Computed values

r²SCAN+rVV10 shifted to the HSE06 gap run on RbPbPmCl6 (P-31c) finished: refractive index for 589 nm light polarised normal to the c axis = 1.80, refractive index n_c at 589 nm = 1.75
r²SCAN shifted to the HSE06 gap run on AgSbS2 (Fdd2) finished: refractive index for 589 nm light polarised parallel to the a-axis = 4.20, n_b(589 nm) = 4.96, refractive index n_c at 589 nm = 4.11